[r2SCAN+rVV10] Li₂B₂S₅ (Cmcm): cell volume V (36 atoms) = 690.5 Å³, volume per atom = 19.18 Å³
[r2SCAN+rVV10] Sc-Ru-Co-Zn compound Sc₄RuCo₂Zn (R-3m): cell volume V (hexagonal axes) = 382.0 Å³, number of atoms in the cell = 24
[EAM (force field)] Pt-Ag-Cu-Al compound Pt₃AgCu₂Al₂ (Pmmm) (remark: doubtful: it relaxed to a cell whose proportions differ from the given one's by over 8%): cell volume V = 114.0 Å³, number of formula units Z = 1
[r2SCAN] Sr-Cu-Al compound SrCuAl (P4/nmm): cell volume V = 147.7 Å³, number of atoms in the cell = 6, volume per atom = 24.62 Å³
[PBE] CoNi₃B₂ (cobalt nickel boride) (Fmm2): cell volume V = 209.9 Å³, number of atoms in the cell = 24, volume per atom = 8.748 Å³
[r2SCAN+D3(BJ)] AsF₄ (P1): cell volume V (10 atoms) = 136.1 Å³
[r2SCAN] Sr₂HfSe₄ (strontium hafnium selenide) (I4/mmm): cell volume V (14 atoms) = 411.7 Å³, volume per atom = 29.41 Å³
[PBEsol] SnPb₂STe₂ (I4/mmm): cell volume V (12 atoms) = 365.9 Å³